DFT results

## ordered Ba0.5Sr0.5Ag2 in Immm, No. 71
r2SCAN meta-GGA results
interband part of Im ε(ω) at a photon energy of 0.5 eV: 47
interband part of Im ε(ω) at a photon energy of 0.75 eV: 22
interband part of Im ε(ω) at a photon energy of 1 eV: 15
interband part of Im ε(ω) at a photon energy of 1.25 eV: 16
interband part of Im ε(ω) at a photon energy of 1.5 eV: 20
interband part of Im ε(ω) at a photon energy of 2 eV: 12

## Sb1 Sc1 Te1 in I4/mmm, No. 139
r2SCAN+rVV10 results
principal EFG component Vzz at the Sc site: -0.45 ×10²¹ V/m²
EFG asymmetry (Sc): 0.00
magnitude of CQ(Sc): 2.39 MHz
max. NQR freq. (Sc): 0.511 MHz
principal EFG component Vzz at the Sb site: -32.8 ×10²¹ V/m²
EFG asymmetry (Sb): 0.08

## delta-AuSn in P63/mmc, (11-24) surface
r2SCAN meta-GGA results
surface energy σ: 0.71 J m-2

## Ca1 Na1 O9 P3 in P-1, No. 2
r2SCAN meta-GGA results
elastic constant C45: 5.4 GPa
elastic constant C46: 7.3 GPa
elastic constant C56: -0.7 GPa

## Cu4 Mg1 Pt1 in F-43m, No. 216, indium atom occupying a magnesium lattice site, 1 of 4 replaced
WC results
D(E) averaged from about 0.4 eV below to about 0.4 eV above EF: 0.371 states/eV per atom

## Ge1 Mg1 Mn1 in P4/nmm, No. 129
r2SCAN meta-GGA results
S11 + S12 at 0 K: 7.43 1/TPa
elastic compliance constant s13 at T = 0 K: -1.93 1/TPa
elastic compliance constant s33 at T = 0 K: 8.17 1/TPa

## LaIrO5 in P-1
r2SCAN meta-GGA results
total magnetic moment per atom: 0.00 μB per atom

## Na3Cu2FeO6 in C2/m, gap: HSE06, wavelength: 257, period: 104, width: 31, height: 155
Meep, on r2SCAN+U with the gap of HSE06 results
WGP extinction ratio at 257 nm: 9.6 dB
TM transmittance of the wire-grid polarizer at 257 nm: 38 %

## Ag5 Mg1 Sc4 in P4/mmm, No. 123
r2SCAN meta-GGA results
bulk modulus B: 84 GPa

## α-germanium selenide in Pnma, No. 62, evaluated at temperature T = 600 K
r2SCAN+rVV10 results
lattice thermal conductivity κL: 2.2 W/m·K
kL (no isotope scattering): 2.2 W/m·K
lattice thermal conductivity of a polycrystal with 100 nm grains: 1.9 W/m·K
lattice contribution to the thermal diffusivity: 1.3 mm²/s
ρc_v: 1.73 MJ/(m³ K)
heat-capacity-weighted anharmonic phonon linewidth as a percentage of frequency: 2.5

## Cd5 Se6 Zn1 in P1, No. 1, indium atom occupying a cadmium lattice site (site 1 of 5), 1 of 10 replaced
r2SCAN meta-GGA results
energy of substitution: 1.01 eV

## C9H9ClO3 in P21
r2SCAN+D3(BJ) results
remark: doubtful
effective mass of electrons: 6.63 m0

## CaB2S3O13 in P21/m
r2SCAN shifted to the HSE06 gap results
threshold energy for direct absorption of 1 per micrometer: 9.05 eV
computed absorption threshold measured from the band-gap energy: 0.47 eV
threshold energy for direct absorption of 10 per micrometer: 9.29 eV
linear absorption coefficient (direct transitions, 589 nm): 0.00 per μm
ideal PCE at 0.5 μm absorber thickness (direct transitions only): 0.0 %

## Al5 C3 N1 in P63/mmc, No. 194, magnesium atom occupying an aluminum lattice site, 4f (1/3, 2/3, z) with z = 0.05, growth limit where the defect's ΔHf is lowest
r2SCAN with HSE06 band edges results
ΔEf(q = 0) with the Fermi energy at the VBM: 1.42 eV
ΔEf(q = -1) with the Fermi energy at the VBM: 1.50 eV

## C1 Hf1 Sc2 Sn1 in P4/mmm, No. 123
DFT-LDA results
D(E) averaged from about 0.2 eV below to about 0.2 eV above EF: 0.500 states/eV per atom

## Fe2 Mn1 Ti3 in P4/mmm, No. 123, magnesium atom occupying a manganese lattice site, 1 of 4 replaced
r2SCAN meta-GGA results
remark: doubtful
D(E) averaged from about 0.4 eV below to about 0.4 eV above EF: 0.830 states/eV per atom
spin polarisation in the vicinity of the Fermi level: -27.05 %
net spin magnetic moment per cell: 7.487 Bohr magnetons
largest local spin magnetic moment μ_spin: 3.200 Bohr magnetons